PdAu2F6 (P-1) | r2SCAN+rVV10 | formation energy: -1.14 eV per atom
TiTe3 (titanium tritelluride) (P21/m) | r2SCAN+rVV10 | elastic constant (C46): 0.2 GPa